Computed values

Zr$_{3}$Ti$_{3}$Ge$_{2}$P (P$\bar{6}$2m, No. 189) was studied in GGA-PBEsol, where its volume of the conventional unit cell equals 153.4 Å³, its number of formula units Z equals 1 and its volume per atom equals 17.04 Å³.
Within HSE06 hybrid DFT, Rb$_{4}$HIBr$_{2}$ (P2/m, No. 10) is found to have a volume of the conventional unit cell of 338.4 Å³ and a number of atoms in the cell of 8.
Within SCAN+rVV10, Ca$_{2}$Ga$_{2}$O$_{5}$ (Fmmm, No. 69) is found to have a volume of the conventional unit cell of 874.8 Å³ and a number of formula units Z of 8.
Within GGA-PBEsol, Te$_{2}$PbO$_{6}$ (P2$_{1}$/c, No. 14) (remark: doubtful) is found to have a volume of the conventional unit cell of 290.0 Å³, a number of formula units Z of 2 and a volume per atom of 16.11 Å³.
LiAlO$_{2}$ (lithium aluminium oxide) (R$\bar{3}$m, No. 166) was studied in PET-OMat-S (machine-learned potential), where its volume of the conventional unit cell (hexagonal axes, 12 atoms) equals 119.9 Å³.
TaVO$_{5}$ (Pnma, No. 62) was studied in PET-OMat-S+D3(BJ) (machine-learned potential), where its volume of the conventional unit cell equals 472.6 Å³ and its number of atoms in the cell equals 28.
Within MACE-MPA-0 (machine-learned potential), Ni$_{7}$Hg (Fm$\bar{3}$m, No. 225) is found to have a volume of the conventional unit cell of 387.5 Å³, a number of formula units Z of 4 and a volume per atom of 12.11 Å³.
Within HSE06 hybrid DFT, RbNaZnS$_{2}$ (C2/c, No. 15) is found to have a volume of the conventional unit cell of 514.4 Å³ and a number of formula units Z of 4.
Within GGA-PBEsol, MnSe$_{2}$ (manganese diselenide) (Pa$\bar{3}$, No. 205) is found to have a volume of the conventional unit cell (Z = 4) of 194.3 Å³.
FeCoPtNi (Pmmm, No. 47) was studied in MACE-MPA-0 (machine-learned potential), where its volume of the conventional unit cell (Z = 1) equals 50.42 Å³.
Within r2SCAN meta-GGA, Ti$_{3}$Cr$_{2}$N$_{5}$ (Immm, No. 71) is found to have a volume of the conventional unit cell (20 atoms) of 186.4 Å³.
FeO(SO$_{4}$) (P4/n, No. 85) was studied in r2SCAN meta-GGA, where its volume of the conventional unit cell (14 atoms) equals 151.9 Å³.
Within GGA-PBEsol, CsNa2Sb (R-3m) is found to have a volume of the conventional unit cell (hexagonal axes) of 447.4 Å³ and a number of atoms in the cell of 12.
Within PET-OMat-S (machine-learned potential), Cd$_{2}$Pt$_{6}$Si (C2/m, No. 12) is found to have a volume of the conventional unit cell of 310.6 Å³ and a number of formula units Z of 2.
Within HSE12s, LaIr2Zn2B (P4/mmm) is found to have a volume of the conventional unit cell of 98.75 Å³ and a number of atoms in the cell of 6.
RbScS$_{2}$ (R$\bar{3}$m, No. 166) was studied in PET-OMAD-S (machine-learned potential), where its volume of the conventional unit cell (hexagonal axes, 12 atoms) equals 281.9 Å³.